Computed values

compound  space group  functional  remark  result
cubic LiWO3  #221  r2SCAN meta-GGA  -  volume of the unit cell (5 atoms) 57.76 Å³
Nb2SiGeSe2  P-4m2  rVV10  -  volume of the unit cell 117.3 Å³; number of formula units Z 1; volume per atom 19.55 Å³
NbWO4  #65  DFT (PBE)  -  volume of the unit cell (12 atoms) 139.8 Å³
Sr2Nb2O7  #36  HISS  -  volume of the unit cell 603.6 Å³; number of atoms in the cell 44; volume per atom 13.72 Å³
C11H7N  #4  SevenNet-l3i5+D3(BJ) (machine-learned potential)  doubtful: it relaxed to a cell whose proportions differ from the given one's by over 8%  volume of the unit cell (Z = 2) 383.2 Å³
ScHfCuAl3  #166  r2SCAN meta-GGA  -  volume of the unit cell (hexagonal axes, 36 atoms) 601.9 Å³
EuSrTi2O6  #121  DFT (PBEsol)  -  volume of the unit cell 233.5 Å³; number of formula units Z 2
V2SSe3  #164  PBE+D3(BJ)  -  volume of the unit cell 222.4 Å³; number of atoms in the cell 12